Calculated properties

* Sc2MgPd3 (P-3m1): r²SCAN energy above hull (E_hull) 0.0 meV per atom, E_coh per atom 4.54 eV atom⁻¹, DOS at EF 0.52 per eV per atom, unrenormalised electronic heat capacity coefficient 7.38 mJ/(mol K²), theoretical density 6.97 g/cm^3
* Nb₂VBi (#123): PBEsol+DMFT γ 8.488 mJ/(mol K²)